Calculated properties

[DFT (LDA)] Hf2Pt2ZnHg (P-1) (remark: doubtful: it includes the strain energy of another functional's geometry): formation energy referenced to the Cmcm phases of HfPtZn and HfPtHg = -9.915 meV/atom